DFT results

| formula | method | film–substrate separation [Å] |
|---|---|---|
| interface between Fe(110) and tetragonal zirconia-structured ZrO2(001) | r2SCAN+rVV10 | 1.51 |
| interface between Pt(111) and α-cristobalite-structured SiO2(001) | r2SCAN+rVV10 | 1.66 |
| Co(0001) on Sc2Si2O7(110) (thortveitite structure) | r2SCAN+rVV10 | 1.99 |
| interface between Ir(111) and diamond-structured C(001) | r2SCAN+rVV10 | 2.00 |
| interface between Pb(111) and LaAlO3(11−20) | r2SCAN+rVV10 | 2.51 |
| interface between Ag(111) and MgF2(110) | r2SCAN+rVV10 | 2.32 |
| interface between Ag(001) and CaMoO4(001) | r2SCAN+rVV10 | 2.38 |
| interface between NiAl(110) and Zr-ended CaZrO3(010) | r2SCAN+rVV10 | 2.17 |
| interface between Ag(111) and Sn-ended CaSnO3(010) | r2SCAN+rVV10 | 2.07 |
| interface between Sb(0001) and polar orthorhombic hafnia-structured HfO2(100) | r2SCAN+rVV10 | 2.36 |
| interface between Rh(111) and TiAl-ended Ti3AlN(111) | r2SCAN+rVV10 | 1.99 |